Calculated properties

At the HSE06 level, Ti2FePdAs2 in I-42d (at 2.5 GPa) shows an atomic volume of 15.3 Å3/atom.